{"compound": "orthorhombic Cu₃Ge₅La₂", "space_group": "No. 72", "method": "r2SCAN", "N_5d(E_F) of La in states/(eV·La atom)": 0.30, "N_4f(E_F) of La in states/(eV·La atom)": 0.12, "N_3d(E_F) of Cu in states/(eV·Cu atom)": 0.10, "N_4s(E_F) of Ge in states/(eV·Ge atom)": 0.058, "N_4p(E_F) of Ge in states/(eV·Ge atom)": 0.29}